First-principles data

When alpha-iron is calculated with EAM (force field), the conventional cell volume is 23.54 Å³ and the number of atoms in the cell is 2.